First-principles data

At the r²SCAN level, Ir4Sr2GeAs3 [P-4m2, no. 115] shows an absolute value of the nuclear quadrupole coupling constant of germanium of 39.2 MHz and a highest ν_NQR(Ge) of 6.53 MHz. At the r2SCAN+U+rVV10 level, V2O5H2 [C2/m, no. 12] shows a vanadium electric field gradient (Vzz) of 4.75 ×10²¹ V/m², a quadrupole asymmetry parameter for vanadium of 0.37, an absolute value of the nuclear quadrupole coupling constant of vanadium of 5.98 MHz, a highest ν_NQR(V) of 1.26 MHz, a hydrogen electric field gradient (Vzz) of 2.74 ×10²¹ V/m² and a quadrupole asymmetry parameter for hydrogen of 0.07. At the r2SCAN+rVV10 shifted to the HSE06 gap level, RuTlCsBr6 [P312, no. 149] shows an E_onset (direct absorption, α = 10/μm) of 1.42 eV. According to r2SCAN+U, W2VTlO8 [P-3m1, no. 164] has a theoretical E_gap of 1.5 eV. According to HSE06 with spin–orbit coupling, electrons in SnPdSe3 [C2/m, no. 12] has a largest ratio of power factor to scattering time at room temperature of 6.0 ×10¹⁰ W/(m K² s), a largest ratio of power factor to scattering time at 600 K of 20 ×10¹⁰ W/(m K² s) and a largest ratio of power factor to scattering time at 900 K of 37 ×10¹⁰ W/(m K² s). According to HSE06 on a learned potential's paths, Cd migration by the interstitial mechanism in HgCdTe2 [P-4m2] (charge: 2, path: the easiest) has a migration energy of 0.57 eV. At the r²SCAN level, ZrPtSb [Pnma] shows a ρλ along the worst axis of 18.9 ×10⁻¹⁶ Ω m². According to r²SCAN, Cr3Al2B2 [Cmmm] has a modulus of rigidity (G) of 134 GPa and an E of 314 GPa. According to r2SCAN+rVV10 shifted to the HSE06 gap, Tl2KI3 [Immm, no. 71] has a n(0) of 2.16, a high-frequency dielectric constant of 4.65, an index of refraction n for 589 nm light of 2.28, a birefringence in the long-wavelength limit of 0.043, a 589 nm birefringence of 0.069 and an Abbe number of 12. At the r²SCAN level, Sn2Sc5 [C2/c, no. 15] shows a DOS at EF of 0.82 per eV per atom. According to r2SCAN+rVV10, ZrGaInBr6 [P-31c, no. 163] has an absolute value of the nuclear quadrupole coupling constant of gallium of 2.90 MHz, a highest ν_NQR(Ga) of 1.45 MHz, a zirconium electric field gradient (Vzz) of 0.126 ×10²¹ V/m², a quadrupole asymmetry parameter for zirconium of 0.00, an absolute value of the nuclear quadrupole coupling constant of zirconium of 0.535 MHz and a highest ν_NQR(Zr) of 0.160 MHz. At the r²SCAN level, the Gd3Si5/AlN(000-1) interface shows an interfacial energy σ of 1.17 J/m2. At the HSE06 level, a (0001) film of V (~11 Å thick, outermost V replaced by Ti) shows a density of states N(E) averaged over approximately EF ± 0.2 eV of 1.056 states/eV per atom. According to r2SCAN+rVV10, orthorhombic SrZrO3(001) covered by trigonal Nd2O2Se(01-11) has an interfacial work of separation of 1.23 J/m2, a shortest interatomic distance across the interface of 2.04 Å and a potential step due to the interface dipole of -0.33 eV. At the HSE06 level, GaLiSeS [I212121, no. 24] shows a lowest optical-branch frequency at the BZ center (negative for an imaginary mode) of 91.52 cm-1. At the r2SCAN+rVV10 level, the (101) SnIn2Te surface [I-42d, no. 122] (terminated by half a layer of In, with Te beneath, from the bulk band edges) shows a VBM depth below vacuum of 4.7 eV. At the r2SCAN with spin–orbit coupling level, holes in PbPdO2 [Imma] (remark: The undoped crystal's own electrons and holes change the coefficient by 10 μV/K or more up to 10¹⁹ per cm³ at 300 K, up to 10²⁰ at 600 K and up to 10²⁰ at 900 K, and the second set's often at heavier doping and lower temperature too. Those values hang on the overlap, and on giving electrons and holes the same relaxation time. r2SCAN can close a real gap. HSE06 gives these bands a gap of 0.94 eV) shows a highest power factor normalised by the relaxation time at 900 K with a Seebeck coefficient of magnitude no less than 100 microvolts per K of 11 ×10¹⁰ W/(m K² s). At the r²SCAN level, AgSO4 [P-1, no. 2] shows a bulk-to-shear modulus ratio of 1.87, a longitudinal sound velocity vL of 3.56 km s⁻¹, a transverse sound velocity of 1.99 km s⁻¹, an average sound speed v_avg of 2.22 km s⁻¹, a characteristic Debye temperature Θ of 276 K and a κL,min of 0.73 W/(m K). According to r2SCAN with spin–orbit coupling, electrons in BaAg2GeTe3S [P1] (remark: The undoped crystal's own electrons and holes change the coefficient by 10 μV/K or more up to 10¹⁹ per cm³ at 600 K and up to 10¹⁹ at 900 K, and the second set's often at heavier doping and lower temperature too. Those values hang on the gap, and on giving electrons and holes the same relaxation time. r2SCAN usually makes a gap too narrow. HSE06 gives these bands a gap of 0.65 eV) has a thermopower at room temperature for a doping level of 1e+18 cm⁻³ of -394 uV/K, a thermopower at room temperature for a doping level of 1e+19 cm⁻³ of -207 uV/K, a thermopower at room temperature for a doping level of 1e+20 cm⁻³ of -63 uV/K and a thermopower at room temperature for a doping level of 1e+21 cm⁻³ of -33 uV/K. At the PBEsol level, Al2Hf3Ge2 [Immm, no. 71] shows a volume of 18 A^3/atom. According to r²SCAN, PtPd3La2As4 [P-4m2, no. 115] has a volume of 20 A^3/atom. According to r²SCAN, In4Pd2MgSr [Amm2, no. 38] has a ρλ along the worst axis of 24.5 ×10⁻¹⁶ Ω m². At the r²SCAN level, LaSc3Fe [Pm-3m] shows a N_5d(EF) of La in states/(eV·La atom) of 1.44, a N_4f(EF) of La in states/(eV·La atom) of 0.14, a N_3d(EF) of Sc in states/(eV·Sc atom) of 0.74 and a N_3d(EF) of Fe in states/(eV·Fe atom) of 0.48. At the r²SCAN level, Mo and Si on each other's sites in tetragonal Mo5Si3 (charge: 0) shows an antisite pair formation energy (nearby sites) of 2.45 eV.